Formula & Symmetry & System & Theory & Remark & Result \\
\hline
Nd2AlO3N & I4mm & - & DFT-r2SCAN & - & ordinary index of refraction no (E ⊥ c) 2.343; refractive index for polarisation parallel to the c-axis 2.307 \\
MgGeN2 & Cm & vacant Ge site, site 2a at 0.75 0 0.27 & DFT-HSE06 & further charges may be stable & ε(3−/1−) − Ev 2.39 eV; Ec − ε(3−/1−) 0.37 eV \\
anatase TiO2 & - & interstitial P atom & DD-RSH-CAM & - & ZPL position for hole capture by a center of charge +4 3.78 eV; relaxation energy for hole capture in charge state +4 1.18 eV; average phonon energy for hole capture in charge state +4 89 meV; lower bound on the Huang–Rhys factor S for hole capture in charge state +4 13.3; classical activation barrier to radiationless hole capture at a centre of charge +4 1.43 eV; emission maximum assuming radiative hole capture by a center of charge +4 2.60 eV \\
Sr2GeSe2S2 & Ama2 & at 600 K & r2SCAN+rVV10 & - & phonon frequency below which 50% of the heat is carried for a grain size of 100 nm 38 cm^-1; phonon frequency below which 90% of the heat is carried for a grain size of 100 nm 114 cm^-1 \\
terbium phosphide (TbP) & Fm-3m & negative charge carriers (e⁻) & r2SCAN + spin-orbit coupling & The undoped crystal's own electrons and holes change the coefficient by 10 μV/K or more up to 10²⁰ per cm³ at 300 K, up to 10²⁰ at 600 K and up to 10²¹ at 900 K, and the second set's often at heavier doping and lower temperature too. Those values hang on the overlap, and on giving electrons and holes the same relaxation time. r2SCAN can close a real gap. In the DFT code and without spin-orbit coupling, HSE06 gives these bands no gap & thermopower S with 1e+18 carriers/cm³ at 900 K -12 μV K⁻¹; thermopower S with 1e+19 carriers/cm³ at 900 K -12 μV K⁻¹; thermopower S with 1e+20 carriers/cm³ at 900 K -16 μV K⁻¹; thermopower S with 1e+21 carriers/cm³ at 900 K -39 μV K⁻¹ \\
NaPr(SeO4)2 & P-1 & Mg-for-Na substitution & r2SCAN with HSE06 band edges & - & ZPL position for hole capture by a center of charge -1 3.32 eV; relaxation energy for hole capture in charge state -1 1.46 eV; average phonon energy for hole capture in charge state -1 43 meV; classical activation barrier to radiationless hole capture at a centre of charge -1 0.59 eV; emission maximum assuming radiative hole capture by a center of charge -1 1.86 eV; full width at half maximum of the emission band at room temperature for hole capture at charge -1 0.72 eV \\
yttrium cobalt platinum silicide (Y2CoPtSi4) & Amm2 & - & DFT-r2SCAN & - & ΔHf -0.90 eV per atom \\
CaAsS3 & P21/c & - & DFT-r2SCAN & - & average Bader charge of Ca 1.58 e; average Bader charge of As 0.93 e; average Bader charge of S -0.83 e \\
hafnium platinum gallium antimonide (Hf2Pt2GaSb) & I-42d & - & DFT-r2SCAN & - & hydrostatic pressure coefficient of the energy gap 11.7 meV/GPa; calculated V(dE_g/dV) -1.80 eV; calculated aV (lowest direct gap) -1.80 eV; hydrostatic bulk modulus 153 GPa \\
bismuth copper oxide (BiCuO2) & P2_1/m & positive charge carriers (holes) & r2SCAN + spin-orbit coupling & The undoped crystal's own electrons and holes change the coefficient by 10 μV/K or more up to 10¹⁹ per cm³ at 900 K, and the second set's often at heavier doping and lower temperature too. Those values, of which some even have their sign reversed, hang on the gap, and on giving electrons and holes the same relaxation time. r2SCAN usually makes a gap too narrow. HSE06 gives these bands a gap of 1.75 eV & thermopower S with 1e+18 carriers/cm³ at room temperature 663 μV K⁻¹; thermopower S with 1e+19 carriers/cm³ at room temperature 465 μV K⁻¹; thermopower S with 1e+20 carriers/cm³ at room temperature 273 μV K⁻¹; thermopower S with 1e+21 carriers/cm³ at room temperature 119 μV K⁻¹ \\
Ho2Pt & Pnma & - & DFT-r2SCAN & - & ε2 at 0.5 eV excluding the intraband (Drude) term 70; ε2 at 0.75 eV excluding the intraband (Drude) term 40; ε2 at 1 eV excluding the intraband (Drude) term 21; ε2 at 1.25 eV excluding the intraband (Drude) term 14; ε2 at 1.5 eV excluding the intraband (Drude) term 14; ε2 at 2 eV excluding the intraband (Drude) term 18 \\
Nb2W5 intermetallic & R-3m & +1% biaxial strain in the (0001) plane & DFT-PBEsol & - & mean atomic volume 16.3 Å^3/atom \\